Calculated properties

[PBEsol] hexagonal InMnO3 [P63/mmc, hexagonal] (remark: not the ground state): unit-cell volume (Z = 2) = 115.3 Å³
[PBE+D3(BJ)] rhombohedral Sb2Se3 [R-3m]: unit-cell volume (hexagonal axes, Z = 3) = 394.2 Å³
[SCAN] monoclinic ThSnTe3 [P21/m, monoclinic]: unit-cell volume (Z = 2) = 341.1 Å³
[r2SCAN] monoclinic ZrTi3MoC4 [Cm, monoclinic]: unit-cell volume = 213.9 Å³, number of formula units Z = 2
[r²SCAN+rVV10] CoNiAg2 [P-6m2]: unit-cell volume (8 atoms) = 111.5 Å³, volume per atom = 13.94 Å³
[MACE-MPA-0+D3(BJ) (machine-learned potential)] Sn2LaBi3Pb2O12 [R3]: unit-cell volume (hexagonal axes) = 966.3 Å³, number of atoms in the cell = 60
[r2SCAN] tetragonal La2YAg2 [P4/mbm, tetragonal]: unit-cell volume (10 atoms) = 291.9 Å³
[rev-vdW-DF2] Pb2CGe [P3m1]: unit-cell volume (8 atoms) = 183.0 Å³
[PET-OMat-S (machine-learned potential)] orthorhombic Pt3CuAl4 [Pmmm, orthorhombic]: unit-cell volume = 115.2 Å³, number of formula units Z = 1
[r²SCAN+D3(BJ)] HgSbAs [P3m1]: unit-cell volume = 77.22 Å³, number of formula units Z = 1
[MACE-MPA-0 (machine-learned potential)] tetragonal Ti4IrPt [P4/mmm, tetragonal]: unit-cell volume = 93.87 Å³, number of formula units Z = 1
[r²SCAN+rVV10] tetragonal Bi2OSe2 [P4/nmm, tetragonal]: unit-cell volume = 239.3 Å³, number of atoms in the cell = 10
[r²SCAN+U+rVV10] trigonal Ni2SnRe2TeO14 [P3, trigonal]: unit-cell volume (20 atoms) = 265.6 Å³
[PET-MAD-S 1.6 (machine-learned potential)] orthorhombic BaAgAl2Si [Imm2, orthorhombic]: unit-cell volume (10 atoms) = 222.6 Å³
[r²SCAN+rVV10] monoclinic RbIn2As2 [C2/m, monoclinic]: unit-cell volume (10 atoms) = 300.4 Å³, volume per atom = 30.04 Å³
[MACE-MPA-0 (machine-learned potential)] ScPb2NbO6 [Amm2]: unit-cell volume = 290.8 Å³, number of formula units Z = 2
[SevenNet-0 (machine-learned potential)] Y3GaN4 [R-3m]: unit-cell volume (hexagonal axes, 24 atoms) = 324.9 Å³
[r²SCAN+rVV10] PtPbPO6 [P312]: unit-cell volume (Z = 1) = 106.0 Å³, volume per atom = 11.77 Å³
[PET-OMAD-S (machine-learned potential)] orthorhombic In3Al2AsSb4 [Imm2, orthorhombic]: unit-cell volume = 618.4 Å³, number of atoms in the cell = 20
[PBE] ZnSe: unit-cell volume (8 atoms) = 188.8 Å³
[PET-OMAD-S (machine-learned potential)] ZrP [Fm-3m]: unit-cell volume = 143.3 Å³, number of formula units Z = 4
[r2SCAN] orthorhombic Pt2GeSn [Pmmn, orthorhombic]: unit-cell volume = 149.3 Å³, number of atoms in the cell = 8, volume per atom = 18.66 Å³
[r²SCAN+rVV10] tetragonal Ti2Au2Cd5 [I4/mmm, tetragonal]: unit-cell volume (Z = 2) = 342.7 Å³, volume per atom = 19.04 Å³
[PBEsol] orthorhombic Sr3CaS4 [Cmmm, orthorhombic]: unit-cell volume (16 atoms) = 408.3 Å³
[HSE06] Lu6CoRhNi4 [I4/mmm] (remark: doubtful): unit-cell volume = 452.5 Å³, number of atoms in the cell = 24
[MACE-MPA-0 (machine-learned potential)] rhombohedral CdHfO3 [R-3, rhombohedral]: unit-cell volume (hexagonal axes, Z = 6) = 405.9 Å³, volume per atom = 13.53 Å³
[HSE06] monoclinic BaSrCaPbSe4 [P2/m, monoclinic]: unit-cell volume = 246.7 Å³, number of formula units Z = 1
[PBEsol] hexagonal Mn2Ge [P63/mmc, hexagonal]: unit-cell volume (6 atoms) = 73.13 Å³
[MACE-MPA-0 (machine-learned potential)] hexagonal MnGa2In6 [P-62m, hexagonal] (remark: doubtful: it relaxed to a cell whose proportions differ from the given one's by over 8%): unit-cell volume = 209.2 Å³, number of atoms in the cell = 9
[r2SCAN] orthorhombic MgHg2Zn2S5 [Imm2, orthorhombic]: unit-cell volume = 452.4 Å³, number of formula units Z = 2
[PBEsol] Nb2IrZn [P4/mmm]: unit-cell volume (4 atoms) = 62.51 Å³
[LDA] M'-YTaO4: unit-cell volume = 141.0 Å³, number of formula units Z = 2